DFT results

formula & symmetry & theory & bulk modulus [GPa] \\
\hline
Nb2FePtSn2 & I-42d & HSE06 hybrid DFT & 180 \\